CuS in Fm-3m was studied in MS-PBEl, where its conventional cell volume (8 atoms) equals 114.8 Å³. ZrHfSiGeO₈ in I-4m2 was studied in MACE-MPA-0 (machine-learned potential), where its conventional cell volume (24 atoms) equals 278.9 Å³ and its volume per atom equals 11.62 Å³. BaRbP in F-43m was studied in PBEsol, where its conventional cell volume equals 454.7 Å³, its number of atoms in the cell equals 12 and its volume per atom equals 37.89 Å³. Within r2SCAN+rVV10, InGe₂SbTe₅ in P3m1 is found to have a conventional cell volume (Z = 1) of 267.6 Å³. Within r2SCAN, TiAlN₂ in R-3m is found to have a conventional cell volume (hexagonal axes, Z = 3) of 107.0 Å³. Cu₄PdPt₅ in P4/mmm was studied in PBEsol, where its conventional cell volume equals 135.5 Å³ and its number of formula units Z equals 1. Within PBEsol, CuNaS in P4/nmm is found to have a conventional cell volume (6 atoms) of 97.89 Å³. CaSrGe₂ in Pmc2₁ was studied in r2SCAN, where its conventional cell volume equals 213.6 Å³ and its number of atoms in the cell equals 8. Within PBEsol, θ-Al2O3 in C2/m is found to have a conventional cell volume (Z = 4) of 189.2 Å³ and a volume per atom of 9.458 Å³. Hf5PbSnB8 in P-6m2 was studied in r2SCAN, where its conventional cell volume (Z = 2) equals 382.5 Å³ and its volume per atom equals 12.75 Å³. C10H10AgN2S8 in P-1 was studied in r2SCAN+D3(BJ), where its conventional cell volume (62 atoms) equals 807.4 Å³. Within LDA, Ta3Te in Pm-3n is found to have a conventional cell volume of 140.3 Å³, a number of atoms in the cell of 8 and a volume per atom of 17.54 Å³. Re₂O₇ in P2₁2₁2₁ was studied in PET-MAD (a learned potential that was trained on r2SCAN), at its own relaxed structure and not DFT's, where its conventional cell volume (Z = 8) equals 1064 Å³. brownmillerite In₂Sr₂O₅ in Ima2 was studied in r2SCAN+rVV10, where its conventional cell volume equals 555.5 Å³, its number of atoms in the cell equals 36 and its volume per atom equals 15.43 Å³. Within r2SCAN+rVV10, Sb2S6O21 in P-1 is found to have a conventional cell volume (58 atoms) of 765.0 Å³. Within HSE06, Ca2Ag3AuGe2S4Se4 in P2 is found to have a conventional cell volume of 401.4 Å³ and a number of formula units Z of 1. TaYS₄ in P2/m was studied in rVV10, where its conventional cell volume (Z = 1) equals 139.8 Å³. SnPb₃S₄ in C2/m was studied in PET-MAD-S 1.6 (machine-learned potential), where its conventional cell volume (Z = 2) equals 420.6 Å³. CuSi₂P₃ in P3₁ was studied in r2SCAN, where its conventional cell volume equals 320.8 Å³ and its number of formula units Z equals 3. Within r2SCAN, Al₄FeW in F222 is found to have a conventional cell volume (24 atoms) of 346.8 Å³. Within HSE06, RuW in P4/nmm is found to have a conventional cell volume (8 atoms) of 117.4 Å³. Within rev-vdW-DF2, HgAu₂SiS₃Te in Cm (remark: doubtful: it relaxed to a cell whose proportions differ from the given one's by over 8%) is found to have a conventional cell volume of 393.4 Å³ and a number of atoms in the cell of 16. CdHg₂Cs₂Te₃S in C2/m was studied in r2SCAN, where its conventional cell volume equals 1364 Å³, its number of formula units Z equals 4 and its volume per atom equals 37.89 Å³. TaZrRa₂O₆ in P6₃/mmc was studied in r2SCAN, where its conventional cell volume (Z = 4) equals 606.0 Å³ and its volume per atom equals 15.15 Å³.